Formula	Space group	Functional	Remark	Net moment [μB/formula unit]
InMn2O4	Fd-3m	r²SCAN	another spin order may be lower	9.00